DFT-HSE06 predicts that monoclinic CaCoN3(0 0 1) (C2/m) (outermost layer N, subsurface N, from the bulk band edges) has a surface ionization energy of 4.8 eV.